Compound; Space group; Theory; Remark; Result
Ti3MgC; Pm-3m; PBEsol+DMFT; -; γ 8.580 mJ/(mol K²)
a-MoZnN (atomic ratio Mo:Zn:N = 57:19:24); -; r2SCAN; a learned potential made the glass; "D(E_F) 0.51 per eV per atom; noninteracting Sommerfeld coefficient 1.4 ×10⁻⁴ k_B/K per atom"